Calculations on Bi2(SO4)3 [C2/c] with DFT-r2SCAN yield a highest mode slope of 4.8 cm-1/GPa, a highest mode Gruneisen parameter of 0.15, a least Gruneisen parameter of modes from 50 cm-1 of -0.37 and a bulk modulus of 38 GPa.
With DFT-r2SCAN, we obtain for Y3MnGaS7 [P63] a highest mode slope of 6.5 cm-1/GPa, a highest mode Gruneisen parameter of 1.05, a least Gruneisen parameter of modes from 50 cm-1 of -0.3 and a bulk modulus of 62 GPa.
Calculations on La3Al5O12 [Ia-3d] with DFT-r2SCAN yield a highest mode slope of 4.7 cm-1/GPa, a highest mode Gruneisen parameter of 1.01, a least Gruneisen parameter of modes from 50 cm-1 of 0.4 and a bulk modulus of 172 GPa.
With DFT-r2SCAN, we obtain for BeTe [F-43m] a highest mode slope of 10.9 cm-1/GPa, a highest mode Gruneisen parameter of 1.42, a least Gruneisen parameter of modes from 50 cm-1 of 1.42 and a bulk modulus of 59 GPa. In the lab, it shows a bulk modulus of 66.8 GPa.
With r2SCAN+U, we obtain for Ba3MnNb2O9 [P-3m1] a highest mode slope of 6.3 cm-1/GPa, a highest mode Gruneisen parameter of 1.15, a least Gruneisen parameter of modes from 50 cm-1 of 0.0 and a bulk modulus of 142 GPa.
Calculations on Tl2SiS3 [P-1] with r2SCAN+rVV10 yield a highest mode slope of 5.5 cm-1/GPa, a highest mode Gruneisen parameter of 0.21, a least Gruneisen parameter of modes from 50 cm-1 of 0.04 and a bulk modulus of 21 GPa.
Calculations on Ti3Se [Cmcm] with DFT-r2SCAN yield a highest mode slope of 3.8 cm-1/GPa, a highest mode Gruneisen parameter of 1.73, a least Gruneisen parameter of modes from 50 cm-1 of 0.6 and a bulk modulus of 135 GPa.
Calculations on Lu2GeO5 [P2_1/c] with DFT-r2SCAN yield a highest mode slope of 3.8 cm-1/GPa, a highest mode Gruneisen parameter of 0.56 and a bulk modulus of 126 GPa.